Calculations on Co2 Fe1 Ni4 (space group R3m, rhombohedral) with PBEsol yield a unit cell volume (hexagonal axes) of 220.4 Å³ and a number of formula units Z of 3.

With rVV10, we obtain for Zn4SeS2Te (space group Pmm2) a unit cell volume of 183.2 Å³ and a number of atoms in the cell of 8.

Calculations on rock-salt BaTe (space group Fm-3m, cubic) with r²SCAN+rVV10 yield a unit cell volume (Z = 4) of 345.3 Å³.

With PET-OMAD-S (machine-learned potential), we obtain for Al1 Sb1 (space group F-43m, cubic) a unit-cell volume (Z = 4) of 233.2 Å³.

Calculations on cubic double perovskite Ba2YTaO6 with PBE yield a volume of the unit cell of 618.0 Å³ and a number of formula units Z of 4.

Calculations on Al3 O6 Ru1 (space group P2, monoclinic) with r²SCAN yield a unit cell volume (Z = 2) of 180.4 Å³.

With r²SCAN+rVV10, we obtain for Mn1 O7 S1 V1 (space group P2_1, monoclinic) a unit cell volume (Z = 2) of 249.4 Å³.

Calculations on MoO3 (space group Ima2) with r²SCAN+U yield a unit-cell volume (Z = 4) of 218.9 Å³ and a volume per atom of 13.68 Å³.